DFT results

YBiSe3 (space group P21/m) by r2SCAN and r2SCAN+rVV10 => high-frequency dielectric constant ε$_{∞}$ 8.72, ionic dielectric constant 18.8, optical index n 2.95, birefringence δ 0.561, electronic zero-frequency reflectivity R(0) 0.244, electronic polarizability 25.7 Å³ per formula unit
Ag$_{2}$P$_{2}$O$_{7}$ (space group C2/c, No. 15) by r2SCAN and HSE06 => high-frequency dielectric constant ε$_{∞}$ 4.04, ionic dielectric constant 3.31, optical index n 2.01, birefringence δ 0.214, electronic zero-frequency reflectivity R(0) 0.112, electronic polarizability 17.8 Å³ per formula unit
Na$_{2}$MoO$_{3}$(SeO$_{3}$) (space group P2$_{1}$3, No. 198) by r²SCAN => high-frequency dielectric constant ε$_{∞}$ 3.11, ionic dielectric constant 5.62, optical index n 1.76, birefringence δ 0.000, electronic zero-frequency reflectivity R(0) 0.076, electronic polarizability 14.3 Å³ per formula unit
BiNbO$_{4}$ (space group C2/c, No. 15) by HSE => high-frequency dielectric constant ε$_{∞}$ 5.73, optical index n 2.39, birefringence δ 0.177, electronic zero-frequency reflectivity R(0) 0.169, electronic polarizability 11.5 Å³ per formula unit